Computed values

Within DFT (r2SCAN), monoclinic Y2TeSeF2 (space group C2/m) (+1% isotropic strain within the (010) plane) (remark: without LO-TO splitting) is found to have an ω_max(Γ) of 429 1/cm.